Calculated properties

Task: estimate the r2SCAN meta-GGA result for SrCd7P (space group I4mm).
Answer: solar absorptance of a flat surface 29 %, localised surface plasmon Q factor (−ε_1/ε_2) for 532 nm light 0.59, power reflection coefficient at 532 nm 65 %, daylight transmittance at a film thickness of 10 nm 20 % and reflectance difference between polarizations at 532 nm 11 points

Task: estimate the r2SCAN meta-GGA result for GaMgPt2 (space group Fm-3m, no. 225).
Answer: solar absorptance of a flat surface 30 %, localised surface plasmon Q factor (−ε_1/ε_2) for 800 nm light 1.94, power reflection coefficient at 800 nm 81 %, daylight transmittance at a film thickness of 10 nm 46 % and reflectance difference between polarizations at 800 nm 0 points